Co6Ge2Si in Amm2 | DFT-r2SCAN | electric field gradient (EFG) Vzz at germanium nuclei: 10.9 ×10²¹ V/m² | asymmetry parameter of the electric field gradient at Ge: 0.53 | Ge NQCC (absolute value): 51.7 MHz | highest Ge NQR frequency: 8.41 MHz | electric field gradient (EFG) Vzz at silicon nuclei: 2.92 ×10²¹ V/m² | asymmetry parameter of the electric field gradient at Si: 0.14
InRhBa in Pnma | DFT-r2SCAN | electric field gradient (EFG) Vzz at indium nuclei: -2.23 ×10²¹ V/m² | asymmetry parameter of the electric field gradient at In: 0.62 | In NQCC (absolute value): 41.6 MHz | highest In NQR frequency: 6.71 MHz
Rh5CoMg2B2 in P4/mbm | DFT-r2SCAN | electric field gradient (EFG) Vzz at magnesium nuclei: -0.42 ×10²¹ V/m² | asymmetry parameter of the electric field gradient at Mg: 0.05 | Mg NQCC (absolute value): 2.01 MHz | highest Mg NQR frequency: 0.604 MHz | electric field gradient (EFG) Vzz at cobalt nuclei: 2.29 ×10²¹ V/m² | asymmetry parameter of the electric field gradient at Co: 0.00
Al3CuLa4O12 in Im-3m | DFT-r2SCAN | electric field gradient (EFG) Vzz at lanthanum nuclei: 0.60 ×10²¹ V/m² | asymmetry parameter of the electric field gradient at La: 0.01 | La NQCC (absolute value): 2.98 MHz | highest La NQR frequency: 0.638 MHz | electric field gradient (EFG) Vzz at copper nuclei: -0.017 ×10²¹ V/m² | asymmetry parameter of the electric field gradient at Cu: 0.22
MoBiAgO5 in C2/c | DFT-r2SCAN | electric field gradient (EFG) Vzz at molybdenum nuclei: -0.73 ×10²¹ V/m² | asymmetry parameter of the electric field gradient at Mo: 0.63 | Mo NQCC (absolute value): 0.391 MHz | highest Mo NQR frequency: 0.110 MHz
LiCs2H3 in Cmcm | DFT-r2SCAN | electric field gradient (EFG) Vzz at cesium nuclei: 6.66 ×10²¹ V/m² | asymmetry parameter of the electric field gradient at Cs: 0.19 | Cs NQCC (absolute value): 0.552 MHz | highest Cs NQR frequency: 0.118 MHz | electric field gradient (EFG) Vzz at lithium nuclei: -0.116 ×10²¹ V/m² | asymmetry parameter of the electric field gradient at Li: 0.64
TlRb3Te2 in Ibam | r²SCAN+rVV10 | electric field gradient (EFG) Vzz at thallium nuclei: -5.91 ×10²¹ V/m² | asymmetry parameter of the electric field gradient at Tl: 0.04 | electric field gradient (EFG) Vzz at tellurium nuclei: 11.3 ×10²¹ V/m² | asymmetry parameter of the electric field gradient at Te: 0.81
RbCuPaSe3 in Cmcm | r²SCAN+rVV10 | electric field gradient (EFG) Vzz at rubidium nuclei: -1.51 ×10²¹ V/m² | asymmetry parameter of the electric field gradient at Rb: 0.74 | Rb NQCC (absolute value): 4.86 MHz | highest Rb NQR frequency: 2.65 MHz | electric field gradient (EFG) Vzz at copper nuclei: 0.31 ×10²¹ V/m² | asymmetry parameter of the electric field gradient at Cu: 0.23
Ti2Sc in Pmmn | DFT-r2SCAN | electric field gradient (EFG) Vzz at scandium nuclei: 2.64 ×10²¹ V/m² | asymmetry parameter of the electric field gradient at Sc: 0.72 | Sc NQCC (absolute value): 14.0 MHz | highest Sc NQR frequency: 2.84 MHz
Cu2Mg in P63/mmc | DFT-r2SCAN | electric field gradient (EFG) Vzz at magnesium nuclei: -0.41 ×10²¹ V/m² | asymmetry parameter of the electric field gradient at Mg: 0.00 | Mg NQCC (absolute value): 1.97 MHz | highest Mg NQR frequency: 0.590 MHz
VLa2CaO6 in P21/c | r²SCAN+U | electric field gradient (EFG) Vzz at calcium nuclei: 1.64 ×10²¹ V/m² | asymmetry parameter of the electric field gradient at Ca: 0.77 | Ca NQCC (absolute value): 1.62 MHz | highest Ca NQR frequency: 0.324 MHz | electric field gradient (EFG) Vzz at lanthanum nuclei: -13.4 ×10²¹ V/m² | asymmetry parameter of the electric field gradient at La: 0.40
In2YCaTe4 in P2/m | r²SCAN+rVV10 | electric field gradient (EFG) Vzz at calcium nuclei: -0.41 ×10²¹ V/m² | asymmetry parameter of the electric field gradient at Ca: 0.60 | Ca NQCC (absolute value): 0.404 MHz | highest Ca NQR frequency: 0.083 MHz | electric field gradient (EFG) Vzz at yttrium nuclei: -1.03 ×10²¹ V/m² | asymmetry parameter of the electric field gradient at Y: 0.44
pyrochlore Hf2Ce2O7 | r²SCAN+U | electric field gradient (EFG) Vzz at hafnium nuclei: 27.2 ×10²¹ V/m² | asymmetry parameter of the electric field gradient at Hf: 0.00 | Hf NQCC (absolute value): 2213 MHz | highest Hf NQR frequency: 474 MHz
Cr2AlNa3Se6 in C2/m | DFT-r2SCAN | electric field gradient (EFG) Vzz at aluminum nuclei: 0.22 ×10²¹ V/m² | asymmetry parameter of the electric field gradient at Al: 0.10 | Al NQCC (absolute value): 0.780 MHz | highest Al NQR frequency: 0.233 MHz | electric field gradient (EFG) Vzz at chromium nuclei: 0.60 ×10²¹ V/m² | asymmetry parameter of the electric field gradient at Cr: 0.03
BiH3S3O12 in P63 | DFT-r2SCAN | electric field gradient (EFG) Vzz at bismuth nuclei: -15.7 ×10²¹ V/m² | asymmetry parameter of the electric field gradient at Bi: 0.00 | Bi NQCC (absolute value): 161 MHz | highest Bi NQR frequency: 26.8 MHz | electric field gradient (EFG) Vzz at hydrogen nuclei: 3.07 ×10²¹ V/m² | asymmetry parameter of the electric field gradient at H: 0.15
Ni5ZnB2 in Immm | DFT-r2SCAN | electric field gradient (EFG) Vzz at zinc nuclei: 3.72 ×10²¹ V/m² | asymmetry parameter of the electric field gradient at Zn: 0.96 | Zn NQCC (absolute value): 11.0 MHz | highest Zn NQR frequency: 2.92 MHz | electric field gradient (EFG) Vzz at boron nuclei: -0.30 ×10²¹ V/m² | asymmetry parameter of the electric field gradient at B: 0.33